Computed values

PmPr₂Cs₃S₆ [C2/m] was studied in r2SCAN+rVV10, where its unit cell volume equals 745.9 Å³, its number of formula units Z equals 2 and its volume per atom equals 31.08 Å³. Pd4InGa5 [Cm] was studied in PBEsol, where its volume of the conventional unit cell equals 333.0 Å³, its number of formula units Z equals 2 and its volume per atom equals 16.65 Å³. Sn₄AuNi₃Y₂ [P4̄m2] was studied in r2SCAN, where its unit cell volume (10 atoms) equals 199.8 Å³. beta-Sn [I41/amd] was studied in r2SCAN, where its unit cell volume equals 110.2 Å³, its number of atoms in the cell equals 4 and its volume per atom equals 27.56 Å³.